Computed values

r2SCAN gives tetragonal FeRu3Al4 (I4/mmm) a mean Bader charge (Fe) of -0.57 e, a mean Bader charge (Ru) of -2.43 e and a mean Bader charge (Al) of 1.96 e.